Within r2SCAN, Zr3FeZn2 in P4/mmm, no. 123 is found to have a mean atomic volume of 17.8 Å³ per atom.
Within HSE06, Sr2Cu2MgO2Se2 in I4/mmm, no. 139 (4 GPa) is found to have a mean atomic volume of 16.1 Å³ per atom.
Within SevenNet-l3i5 (machine-learned potential), CaLaSe2 in R-3m, no. 166 is found to have a mean atomic volume of 27.4 Å³ per atom.
ordered Mg0.25Hg0.75Se in I-42m, no. 121 was studied in r²SCAN+rVV10, where its mean atomic volume equals 28.2 Å³ per atom.
Within r2SCAN, PrNi2Sb2 in P4/nmm, no. 129 is found to have a mean atomic volume of 19.9 Å³ per atom.
Within r2SCAN, Ca2Au2O3 in Pmma, no. 51 is found to have a mean atomic volume of 15.7 Å³ per atom.
TaW3 in R-3m, no. 166 was studied in r2SCAN, where its mean atomic volume equals 16.3 Å³ per atom.
Mn2C in I4/mcm, no. 140 was studied in PBEsol, where its mean atomic volume equals 8.4 Å³ per atom.
Within r2SCAN, Zr4V4Ge3Si in Cmcm, no. 63 is found to have a mean atomic volume of 17.0 Å³ per atom.
Within HISS+SOC, ordered ZnS0.75Te0.25 in R3m, no. 160 is found to have a mean atomic volume of 21.7 Å³ per atom.
Within r²SCAN+rVV10, Pt3GeSe5 in Cm, no. 8 is found to have a mean atomic volume of 21.3 Å³ per atom.
K40Cu8PtO16Se7 in I4/mmm, no. 139 was studied in HSEsol, where its mean atomic volume equals 26.4 Å³ per atom.